Crystal; Symmetry; Functional; Result
trigonal K3Cl2Br; P-3m1; PET-OMAD-S+D3(BJ) (machine-learned potential); conventional cell volume (Z = 1) 180.3 Å³
tetragonal Ba2CaSe2F2; P-4m2; MS0; "volume of the unit cell 190.5 Å³; number of formula units Z 1; volume per atom 27.22 Å³"
trigonal CeSi2O6; P-31m; r²SCAN; "unit-cell volume 93.60 Å³; number of atoms in the cell 9"
monoclinic Sr2SiS4; P21/m; HSE; "unit cell volume (14 atoms) 345.9 Å³; volume per atom 24.71 Å³"
AgAlTe2; P-4m2; r2SCAN+rVV10; volume of the unit cell (4 atoms) 120.9 Å³
orthorhombic ZrTaSiGe; Pmm2; MS2; "unit cell volume 137.0 Å³; number of formula units Z 2"
monoclinic SrGeRuO5; C2/c; r²SCAN; "unit cell volume 410.9 Å³; number of formula units Z 4"
Ba2NiPd; R3m; r2SCAN+rVV10; conventional cell volume (hexagonal axes, Z = 3) 415.1 Å³